DFT results

| Formula | Symmetry | Case | observed | Method | Remark | Result |
|---|---|---|---|---|---|---|
| TlMnPuSe3 | Cmcm | - | - | r2SCAN+rVV10 | - | electron m* (∥ a) 7.2 m_0; effective electron mass in the c direction 8.0 m_0; electron effective mass along b 17 m_0 |
| TaTi₃C₂Ge₂ | Pmm2 | - | - | r2SCAN-L | doubtful: the average over energy may be far from the value at the Fermi level itself, and can even change the other way | DOS within ~0.2 eV of EF 0.555 states/eV per atom |
| Ba3Ir(CN)3 | P63/m | holes | - | HSE06 + SOC | - | maximum PF/τ at 300 K 17 ×10¹⁰ W/(m K² s); maximum PF/τ at 600 K 26 ×10¹⁰ W/(m K² s); maximum PF/τ at 900 K 30 ×10¹⁰ W/(m K² s) |
| Au₂O(SeO₃)₂ | Pba2 | - | - | rev-vdW-DF2 | - | ρ 6.79 g/cc; signed distance to the hull of all other phases (positive above) 6 meV/atom |
| CsLuHgTe3 | Cmcm | - | - | r2SCAN+rVV10 | - | magnitude of the Lu quadrupole coupling constant 875 MHz; maximum lutetium nuclear quadrupole resonance (NQR) frequency 186 MHz |
| Ca₃Ni₇C₂ | R3̄m | - | - | r2SCAN | - | CIE 1976 lightness 75; CIELAB a* 1; colour coordinate b* 6; C*ab 6 |
| 1T-HfS₂ | - | (0001)-plane biaxial strain: +1.5% | - | r2SCAN+rVV10 | - | total energy per atom referenced to zero strain 5.288 meV/atom; ⟨σ∥⟩ (tension positive) 2.568 GPa |
| Ba₂RuIrO₆ | R3̄m | - | - | r2SCAN + SOC | - | m_orb(Ru) for M ∥ a -0.037 μB |
| Au₆Zn₈In | R3̄ | - | - | r2SCAN | - | average QTAIM atomic volume of Au 22.8 Å^3; average QTAIM atomic volume of Zn 14.1 Å^3; average QTAIM atomic volume of In 17.6 Å^3 |
| Cu2AuGaTe4 | I-42m | - | - | HSE06 | - | theoretical VBM–CBM gap 0.0 eV |
| LaPtBi₂ | P4/nmm | - | - | r2SCAN+rVV10 | - | free-carrier plasma frequency 4.45 eV; root mean square (RMS) electron velocity on the Fermi surface 5.32 ×10⁵ m/s; bulk resistivity × electron mean free path 15.1 ×10⁻¹⁶ Ω m²; ωp,min 3.04 eV; largest principal value of ωp 5.01 eV; product of resistivity and electron mean free path along the most favourable axis 12.1 ×10⁻¹⁶ Ω m² |
| YAl2(BO3)2(OH)3 | P3 | - | - | r2SCAN+rVV10 | - | formation enthalpy -2.6 eV/atom |
| Sr₄Au₅Ge₂ | P2/m | - | - | r2SCAN | - | density of states at the Fermi energy including spin-orbit interaction 0.41 per eV per atom |
| LaYZn2In2 | P-3m1 | - | - | r2SCAN | - | lanthanum 5d occupation number per atom 2.3; centroid of the occupied La 5d PDOS (EF = 0) -1.62 eV; lanthanum 4f occupation number per atom 0.1; centroid of the occupied La 4f PDOS (EF = 0) -1.28 eV; yttrium 4d occupation number per atom 2.3; centroid of the occupied Y 4d PDOS (EF = 0) -2.11 eV |
| KCuPaS3 | Cmcm | - | - | r2SCAN shifted to the HSE06 gap | - | theoretical absorption onset relative to the band gap 0.07 eV; absorption coefficient at 589 nm from direct transitions 0.00 per μm; limiting efficiency of a 0.5-micrometre-thick solar cell based on the direct absorption spectrum 16.7 % |
| TlErMo₂O₈ | P3̄m1 | - | - | r2SCAN | - | atomic volume 19 Å³/atom |
| LaAgOTe | P4/nmm | vacant O site, in the growth limit that most favours this defect | - | r2SCAN with HSE06 band edges | further charges may be stable | ΔEf(q = +2) with the Fermi energy at the VBM 0.45 eV; ΔEf(q = +1) with the Fermi energy at the VBM 1.06 eV; ΔEf(q = 0) with the Fermi energy at the VBM 2.65 eV |
| BaTeF6 | Fdd2 | (010) surface, ending in F over F, from the bulk band edges | - | r2SCAN | - | conduction band minimum below the vacuum level 2.7 eV |
| Tl₂RaGeTe₄ | I4̄2m | (110) slab | - | r2SCAN | may be polar | E_surf 0.3 J/m² |
| In3AlP4 | I-42m | carriers: holes | - | PBEsol, with HSE06's band energies | - | acoustic scattering fraction of the p-type resistivity ρac/ρ (nearest 5%) 15 %; valence-band DOS mass m*_DOS based on HSE06 band energies 0.73 m_0 |
| CuBe₂GaS₄ | I4̄2m | As-on-S substitution | - | r2SCAN, against HSE06's band edges | - | acceptor charge transition level referenced to the VBM 1.39 eV; ionization energy of the deepest defect level, measured from the nearer band edge 1.39 eV |
| CuMnCrSe4 | Imma | - | - | r2SCAN | - | volume dependence of the magnetic moment, ∂ln m/∂ln V 0.79; bulk modulus of elasticity 75.8 GPa |
| K2ReH9 | P-62m | - | density = 3.07 g/cm³ (single crystal, observed density) | r2SCAN | - | energy above the ground-state hull 0.0 meV/atom; cohesive energy per atom 2.85 eV/atom; ρ 3.16 g/cc; ΔEf with SOC -0.319 eV/atom |
| ScSeF | C2/m | under biaxial strain of +2.25% in the (001) plane, other dimensions fixed | - | PBEsol0 | - | theoretical minimum direct band gap 3.384 eV |